DFT results

With r²SCAN+rVV10, we obtain for C$_{18}$H$_{21}$O$_{6}$P (space group P1, No. 1) an elastic constant (C45) of 0.6 GPa, an elastic constant (C46) of -1.5 GPa and an elastic constant (C56) of -0.4 GPa. Calculations on HfRhIn (space group P$\bar{6}$2m, No. 189) with r²SCAN yield an elastic constant (C11) of 215 GPa, an elastic constant (C12) of 167 GPa, an elastic constant (C13) of 119 GPa and an elastic constant (C44) of 78.6 GPa. Calculations on Ca2LaIrO6 (space group P21/c) with r²SCAN yield an elastic constant (C44) of 42.9 GPa, an elastic constant (C55) of 43.8 GPa, an elastic constant (C66) of 62.9 GPa, an elastic constant (C15) of 0.6 GPa, an elastic constant (C25) of 17.3 GPa and an elastic constant (C35) of -9.0 GPa. Calculations on InB$_{3}$O$_{6}$ (space group C2, No. 5) with r²SCAN yield an elastic constant (C44) of 6.8 GPa, an elastic constant (C55) of 12.9 GPa, an elastic constant (C66) of 74.5 GPa, an elastic constant (C15) of -13.4 GPa, an elastic constant (C25) of -13.5 GPa and an elastic constant (C35) of -25.1 GPa. Calculations on Sc$_{6}$SbAs$_{2}$P$_{3}$ (space group C2/m, No. 12) with r²SCAN yield an elastic constant (C44) of 82.4 GPa, an elastic constant (C55) of 52.0 GPa, an elastic constant (C66) of 49.3 GPa, an elastic constant (C15) of 15.4 GPa, an elastic constant (C25) of -8.5 GPa and an elastic constant (C35) of -8.0 GPa. With r²SCAN, we obtain for Ba$_{5}$Si$_{4}$ (space group C2/m, No. 12) an elastic constant (C11) of 38.9 GPa, an elastic constant (C12) of 27.5 GPa, an elastic constant (C13) of 18.6 GPa, an elastic constant (C22) of 63.6 GPa, an elastic constant (C23) of 18.2 GPa and an elastic constant (C33) of 57.6 GPa. Calculations on Ti$_{2}$RhGa (space group P4/mmm, No. 123) with r²SCAN yield an elastic constant (C11) of 170 GPa, an elastic constant (C12) of 137 GPa, an elastic constant (C13) of 149 GPa, an elastic constant (C33) of 188 GPa, an elastic constant (C44) of 84.3 GPa and an elastic constant (C66) of 57.8 GPa. With r²SCAN+U, we obtain for SrMgVF$_{6}$ (space group P$\bar{3}$1c, No. 163) an elastic constant (C11) of 115 GPa, an elastic constant (C12) of 63.1 GPa, an elastic constant (C13) of 57.1 GPa, an elastic constant (C33) of 82.1 GPa, an elastic constant (C44) of 40.6 GPa and an elastic constant (C15) of 11.3 GPa. Calculations on Ta5Ru4Rh (space group P4/mmm) with r²SCAN yield an elastic constant (C11) of 416 GPa, an elastic constant (C12) of 171 GPa, an elastic constant (C13) of 192 GPa, an elastic constant (C33) of 385 GPa, an elastic constant (C44) of 75.6 GPa and an elastic constant (C66) of 67.5 GPa. Calculations on C8H8OS2 (space group P21) with r²SCAN+rVV10 yield an elastic constant (C46) of 0.1 GPa. With r²SCAN+U, we obtain for BaV(AsO$_{4}$)$_{2}$ (space group C2/m, No. 12) an elastic constant (C46) of -10.6 GPa. With r²SCAN, we obtain for SrCuScS$_{3}$ (space group P2$_{1}$/m, No. 11) an elastic constant (C11) of 90.2 GPa, an elastic constant (C12) of 38.6 GPa, an elastic constant (C13) of 46.5 GPa, an elastic constant (C22) of 145 GPa, an elastic constant (C23) of 33.4 GPa and an elastic constant (C33) of 117 GPa. Calculations on Cu2SO4 (space group C2/c) with r²SCAN yield an elastic constant (C44) of 9.9 GPa, an elastic constant (C55) of 16.8 GPa, an elastic constant (C66) of 10.3 GPa, an elastic constant (C15) of -0.5 GPa, an elastic constant (C25) of 11.0 GPa and an elastic constant (C35) of 15.4 GPa. Calculations on Rb$_{2}$Cu(SO$_{4}$)$_{2}$·6H$_{2}$O (space group P2$_{1}$/c, No. 14) with r²SCAN yield an elastic constant (C46) of -0.5 GPa. Calculations on NaSr$_{3}$NbO$_{6}$ (space group R$\bar{3}$c, No. 167) with r²SCAN yield an elastic constant (C11) of 176 GPa, an elastic constant (C12) of 75.9 GPa, an elastic constant (C13) of 52.9 GPa, an elastic constant (C33) of 195 GPa, an elastic constant (C44) of 57.8 GPa and an elastic constant (C14) of 0.2 GPa. With r²SCAN, we obtain for Lu$_{2}$Ta$_{2}$O$_{7}$ (space group Fd$\bar{3}$m, No. 227) an elastic constant (C11) of 400 GPa, an elastic constant (C12) of 131 GPa and an elastic constant (C44) of 73.6 GPa. With r²SCAN, we obtain for Ca$_{2}$Pd$_{4}$ZnSi$_{3}$ (space group P$\bar{4}$m2, No. 115) an elastic constant (C11) of 158 GPa, an elastic constant (C12) of 65.7 GPa, an elastic constant (C13) of 105 GPa, an elastic constant (C33) of 143 GPa, an elastic constant (C44) of 36.8 GPa and an elastic constant (C66) of 20.0 GPa. Calculations on C$_{10}$H$_{18}$CaO$_{5}$ (space group P$\bar{1}$, No. 2) with r²SCAN+rVV10 yield an elastic constant (C45) of -2.9 GPa, an elastic constant (C46) of 0.1 GPa and an elastic constant (C56) of -2.4 GPa. Calculations on Pd$_{7}$SbP$_{2}$ (space group I4/mmm, No. 139) with r²SCAN yield an elastic constant (C11) of 230 GPa, an elastic constant (C12) of 153 GPa, an elastic constant (C13) of 119 GPa, an elastic constant (C33) of 239 GPa, an elastic constant (C44) of 46.4 GPa and an elastic constant (C66) of 6.9 GPa. Calculations on Sc$_{3}$InO (space group Imma, No. 74) with r²SCAN yield an elastic constant (C44) of 67.8 GPa, an elastic constant (C55) of 58.6 GPa and an elastic constant (C66) of 79.0 GPa. With r²SCAN, we obtain for Rb2Pd3S4 (space group Fmmm) an elastic constant (C11) of 58.6 GPa, an elastic constant (C12) of 33.7 GPa, an elastic constant (C13) of 11.6 GPa, an elastic constant (C22) of 63.3 GPa, an elastic constant (C23) of 14.5 GPa and an elastic constant (C33) of 27.3 GPa. With r²SCAN, we obtain for ZrTa$_{3}$B$_{4}$ (space group Pmm2, No. 25) an elastic constant (C44) of 229 GPa, an elastic constant (C55) of 201 GPa and an elastic constant (C66) of 254 GPa. With r²SCAN, we obtain for BiTi$_{8}$O$_{7}$ (space group Cmmm, No. 65) an elastic constant (C11) of 311 GPa, an elastic constant (C12) of 84.7 GPa, an elastic constant (C13) of 133 GPa, an elastic constant (C22) of 321 GPa, an elastic constant (C23) of 73.7 GPa and an elastic constant (C33) of 283 GPa. With r²SCAN, we obtain for Ba4AgAuO6 (space group Cmcm) an elastic constant (C11) of 190 GPa, an elastic constant (C12) of 62.7 GPa, an elastic constant (C13) of 56.7 GPa, an elastic constant (C22) of 107 GPa, an elastic constant (C23) of 50.6 GPa and an elastic constant (C33) of 102 GPa. With r²SCAN, we obtain for Cu2RhSe4 (space group P2/m) an elastic constant (C44) of 18.9 GPa, an elastic constant (C55) of 27.6 GPa, an elastic constant (C66) of 35.9 GPa, an elastic constant (C15) of 29.3 GPa, an elastic constant (C25) of 9.0 GPa and an elastic constant (C35) of 23.8 GPa. With r²SCAN, we obtain for Zn$_{2}$OS (space group I$\bar{4}$2d, No. 122) an elastic constant (C11) of 134 GPa, an elastic constant (C12) of 93.2 GPa, an elastic constant (C13) of 95.1 GPa, an elastic constant (C33) of 141 GPa, an elastic constant (C44) of 61.5 GPa and an elastic constant (C66) of 52.4 GPa. Calculations on BaAl$_{2}$TiO$_{6}$ (space group C2/c, No. 15) with r²SCAN yield an elastic constant (C11) of 206 GPa, an elastic constant (C12) of 81.2 GPa, an elastic constant (C13) of 74.0 GPa, an elastic constant (C22) of 164 GPa, an elastic constant (C23) of 99.5 GPa and an elastic constant (C33) of 204 GPa. With r²SCAN, we obtain for LaAgGa (space group C2/m, No. 12) an elastic constant (C11) of 91.3 GPa, an elastic constant (C12) of 52.0 GPa, an elastic constant (C13) of 33.3 GPa, an elastic constant (C22) of 134 GPa, an elastic constant (C23) of 41.3 GPa and an elastic constant (C33) of 106 GPa. Calculations on Y$_{2}$FeIr$_{2}$ (space group Immm, No. 71) with r²SCAN yield an elastic constant (C11) of 200 GPa, an elastic constant (C12) of 128 GPa, an elastic constant (C13) of 90.8 GPa, an elastic constant (C22) of 214 GPa, an elastic constant (C23) of 82.6 GPa and an elastic constant (C33) of 198 GPa. Calculations on Ti$_{4}$Cu$_{2}$Ga$_{5}$ (space group P2/m, No. 10) with r²SCAN yield an elastic constant (C44) of 69.7 GPa, an elastic constant (C55) of 74.1 GPa, an elastic constant (C66) of 76.6 GPa, an elastic constant (C15) of -9.1 GPa and an elastic constant (C35) of -1.2 GPa. Calculations on C$_{4}$H$_{6}$N$_{2}$O$_{7}$SSr (space group P$\bar{1}$, No. 2) with r²SCAN+rVV10 yield an elastic constant (C11) of 62.9 GPa, an elastic constant (C12) of 15.1 GPa, an elastic constant (C13) of 15.0 GPa, an elastic constant (C22) of 90.6 GPa, an elastic constant (C23) of 13.1 GPa and an elastic constant (C33) of 53.9 GPa. Calculations on Sr$_{2}$Pt$_{4}$Si$_{3}$ (space group I$\bar{4}$m2, No. 119) with r²SCAN yield an elastic constant (C11) of 163 GPa, an elastic constant (C12) of 79.5 GPa, an elastic constant (C13) of 99.0 GPa, an elastic constant (C33) of 186 GPa, an elastic constant (C44) of 50.5 GPa and an elastic constant (C66) of 23.7 GPa.